Simulation summary

formula, space group, case, method, result
KTiAs, P4/nmm, -, r²SCAN, calculated band gap Eg 0.00 eV
In2SiSe5, P21/c, -, r²SCAN+rVV10, average volume per atom 28.0 Å3/atom
BaMgIn6, P4/mmm, -, r²SCAN, dNN(In–In) 2.81 Å; Mg–In nearest-neighbor distance 2.99 Å; Ba–In nearest-neighbor distance 3.84 Å
BiN2F5, Immm, applied [010]–[100] shear of +2.4%, r²SCAN+D3(BJ), lowest optical phonon frequency at Γ (imaginary shown as negative) 45.61 cm^-1
ScCo2C, P6222, -, r²SCAN, E_f -0.25 eV per atom
Ba4RhAuZn2, P-6m2, -, r²SCAN, plasma energy ħω_p 2.1 eV; ⟨v_F²⟩^(1/2) 0.37 ×10⁶ m/s; density of states at the Fermi level for both spins 0.48 per eV per atom; λep 0.27; electron-phonon coupling parameter for transport 0.28; phonon energy at 50% of the integrated transport EPC strength λtr 7.5 meV
Zn2SiO5, Imm2, temperature: 600 K, r²SCAN, wavenumber below which vibrational modes carry 50% of the heat current 43 cm^-1; wavenumber below which vibrational modes carry 90% of the heat current 115 cm^-1
B4NPAs2, P-4m2, -, r²SCAN, E_f -0.05 eV per atom